Compound & Symmetry & System & Theory & Strain energy [meV per atom] & τ$_{shear}$ [GPa] \\
\hline
K$_{2}$Li$_{2}$TiSe$_{4}$ & C222, orthorhombic & applied [100]–[001] shear of +2.25% & vdW-DF & 0.539 & 0.262 \\
polar orthorhombic ZrO$_{2}$ & - & applied [001]–[010] shear of +1.2% & PBEsol & 0.415 & 0.987 \\